Sr2FeO3F [P4/nmm], neutral F vacancy, F-rich / r2SCAN+U (remark: ends as O on F's site beside a vacancy of O) / Δμ$_{tot}$: 1 μ_B
non-crystalline Ti$_{0.37}$Ta$_{0.33}$Nb$_{0.3}$O$_{2.315}$ / r2SCAN+rVV10 (remark: a learned potential made the glass) / specific mass: 5.38 g/cc